When SnTiFeO₆ in No. 8 is calculated with r2SCAN+U+rVV10, the net magnetic moment is 0.00 μB/formula unit.
We ran AM05 on VTi₂HfSe₈ in No. 3 (remark: another spin order may be lower) and found that its net magnetic moment is 1.03 μB/formula unit.
When CuSm₂As₃O in No. 62 is calculated with DFT-r2SCAN (remark: 4f moments left out), the net magnetic moment is 0.00 μB/formula unit.
We ran DFT-r2SCAN on CrNb₄Sb₄ in No. 87 and found that its net magnetic moment is 0.00 μB/formula unit.
We ran r2SCAN+rVV10 on Li₃ScBr₆ (lithium scandium bromide) in No. 5 and found that its net magnetic moment is 0.00 μB/formula unit.
When CoNi3 in P63/mmc is calculated with DFT-PBEsol, the net magnetic moment is 3.56 μB/formula unit.
When NiAg₂O₄ in No. 74 is calculated with DFT-r2SCAN, the net magnetic moment is 0.00 μB/formula unit.
When γ-titanium aluminide in No. 123 is calculated with DFT-PBEsol, the net magnetic moment is 0.00 μB/formula unit.
We ran DFT-PBEsol on RuLaSbO₆ in No. 149 (remark: another spin order may be lower) and found that its net magnetic moment is 2.00 μB/formula unit.
We ran DFT-HSE06 on Ni₆Pt₂Fe in No. 12 and found that its net magnetic moment is 8.97 μB/formula unit.
We ran r2SCAN+U on CoBa₂SbO₆ in No. 15 and found that its net magnetic moment is 0.00 μB/formula unit.
We ran DFT-r2SCAN on Sn₂CaAs₂ in No. 166 and found that its net magnetic moment is 0.00 μB/formula unit.
We ran DFT-r2SCAN on MoTi₃N₄ in No. 221 and found that its net magnetic moment is 0.00 μB/formula unit.
When KMo2(P2O7)2 in P-1 is calculated with r2SCAN+U, the net magnetic moment is 0.00 μB/formula unit.
When Ir₂FeAg in No. 225 is calculated with SOGGA (remark: another spin order may be lower), the net magnetic moment is 3.40 μB/formula unit.
When Ca2NiAu in P-1 is calculated with DFT-r2SCAN, the net magnetic moment is 0.00 μB/formula unit.
When CuSr in No. 194 is calculated with DFT-PBE, the net magnetic moment is 0.00 μB/formula unit.
We ran DFT-r2SCAN on NaB₂F₇ in No. 8 and found that its net magnetic moment is 0.00 μB/formula unit.
When Gd3Ni2Pb in Pmmn is calculated with DFT-r2SCAN (remark: the magnetic order is undecided), the net magnetic moment is 0.00 μB/formula unit.
When Zn2SeS in I-42d is calculated with r2SCAN+rVV10, the net magnetic moment is 0.00 μB/formula unit.
We ran r2SCAN+rVV10 on U₃Na₄S₈ in No. 166 and found that its net magnetic moment is 6.0 μB/formula unit.
We ran DFT-HSE06 on MnMgSeTe in No. 25 (remark: not the ground state) and found that its net magnetic moment is 5.0 μB/formula unit.
When CuHf₄N₂ in No. 63 is calculated with DFT-r2SCAN, the net magnetic moment is 0.00 μB/formula unit.
When SnHg₂Sc in No. 123 is calculated with r2SCAN+rVV10, the net magnetic moment is 0.00 μB/formula unit.
When orthoferrite TbFeO₃ is calculated with DFT (LDA) (remark: 4f moments left out), the net magnetic moment is 1.0 μB/formula unit.
We ran PBEsol+SOC on Au₄Cr in No. 12 and found that its net magnetic moment is 0.00 μB/formula unit.
We ran r2SCAN+U on β-Co2As2O7 in C2/m and found that its net magnetic moment is 0.00 μB/formula unit.
When As₄S₃₀ in No. 146 is calculated with r2SCAN+rVV10, the net magnetic moment is 0.00 μB/formula unit.
We ran DFT-PBE on AlBeLi₂ in No. 216 and found that its net magnetic moment is 0.00 μB/formula unit.
We ran DFT (LDA) on VWTe₄ in No. 160 (remark: another spin order may be lower) and found that its net magnetic moment is 0.89 μB/formula unit.
We ran DFT-r2SCAN on BiAu₂Cs₂ in No. 15 and found that its net magnetic moment is 0.00 μB/formula unit.
When CaSe (calcium selenide) in No. 194 is calculated with DFT-r2SCAN, the net magnetic moment is 0.00 μB/formula unit.